DFT results

When Ca2CdTe3 (space group P-3m1) is calculated with r2SCAN, the volume of the conventional unit cell is 186.5 Å³ and the number of formula units Z is 1. We ran PET-OMAD-S (machine-learned potential) on CuAu-I ordered In0.5Ga0.5As and found that its volume of the conventional unit cell (4 atoms) is 101.7 Å³. We ran r2SCAN on Ce2WC2 (space group P42/mnm) and found that its volume of the conventional unit cell (20 atoms) is 335.8 Å³. We ran HSE06+D3 on Rn (space group Fm-3m) (remark: doubtful: two programs disagree under rVV10) and found that its volume of the conventional unit cell is 308.9 Å³ and its number of atoms in the cell is 4. We ran PBE on TaGe (space group F-43m) and found that its volume of the conventional unit cell (Z = 4) is 200.8 Å³. When Sr6P3F (space group Cmc21) is calculated with r2SCAN+rVV10, the volume of the conventional unit cell (Z = 4) is 1246 Å³. When Sr3Pr4O9 (space group R3) is calculated with r2SCAN, the volume of the conventional unit cell (hexagonal axes, 48 atoms) is 873.6 Å³. We ran PET-OMat-S (machine-learned potential) on Si3As4 (space group P31c) and found that its volume of the conventional unit cell is 661.2 Å³ and its number of atoms in the cell is 28. When SnSi2 (space group P3m1) is calculated with PBEsol, the volume of the conventional unit cell is 147.1 Å³, the number of atoms in the cell is 6 and the volume per atom is 24.52 Å³. When WMo3VC5 (space group Amm2) is calculated with PBEsol, the volume of the conventional unit cell is 199.8 Å³ and the number of atoms in the cell is 20. When SnV3S6 (space group P6322) is calculated with r2SCAN, the volume of the conventional unit cell is 389.8 Å³ and the number of formula units Z is 2. When Ti5VZn4 (space group P4/mmm) is calculated with r2SCAN, the volume of the conventional unit cell (Z = 1) is 154.0 Å³. When beta-molybdenum digermanide (space group I4/mmm) is calculated with r2SCAN, the volume of the conventional unit cell (6 atoms) is 90.29 Å³. When HoMnPS (space group P21/c) is calculated with r2SCAN+rVV10, the volume of the conventional unit cell is 308.8 Å³, the number of atoms in the cell is 16 and the volume per atom is 19.30 Å³. When CaY3Si8 (space group P-4m2) is calculated with r2SCAN, the volume of the conventional unit cell is 235.9 Å³ and the number of atoms in the cell is 12. When ordered LiBr0.25Cl0.75 (space group Pm-3m) is calculated with LDA, the volume of the conventional unit cell is 130.5 Å³ and the number of atoms in the cell is 8.